Calculated properties

* orthorhombic VZrHf2N4 (#47): PET-OMat-S (machine-learned potential) E_f -1.59 eV per atom
* orthorhombic MoLaO3 (#62): DFT-r2SCAN net spin moment 0.00 μB per atom
* orthorhombic GaMn2Y2 (#65): TM DOS near EF (about ±0.2 eV) 0.891 states/eV per atom
* tetragonal Zn2Y2AsSbO2 (#99): PET-MAD-S 1.6 (machine-learned potential) Hill shear modulus 29.25 GPa, polycrystalline Young's modulus (Hill) 77.54 GPa, stiffness matrix element C11 154.7 GPa, stiffness matrix element C12 45.52 GPa, stiffness matrix element C13 43.43 GPa, stiffness matrix element C33 104.3 GPa
* trigonal LiKSbCl6 (#163): r2SCAN+rVV10 energy above the hull (EAH) 65 meV/atom, cohesive energy Ec 2.98 eV per atom, density ρ 2.53 g/cm^3, SOC-corrected formation energy -1.506 eV per atom
* CaLaSeS (R3m): r2SCAN+rVV10 position of the reflectivity dip 680 nm, reflectivity at the bottom of the spectral dip 7 %
* wolframite-type ScTaO4 (P2/c): a search for hops corrected in HSE06 (with a learned potential, which alone relaxed some or all structures) copper interstitial migration energy along the most favorable pathway (HSE06) 0.486 eV
* sulfur replacing silicon at the interface between TiSi(111) and Si(001), 2D concentration of 1.12×10¹⁴ atoms per cm²: DFT-HSE06 (remark: a lone dopant may differ; an idealized interface; the same calculation in r2SCAN failed its lab check) energy on the substitutional site in the interior of Si relative to the main interface site 1.89 eV, E(Si site, 3rd atomic layer of Si) − E(main interface site) 1.06 eV, dopant energy on the Si lattice site in the second TiSi atomic layer from the interface, relative to the primary interface site 0.00 eV, ΔE (substituting for Si in bulk TiSi, relative to the main interface site) 1.17 eV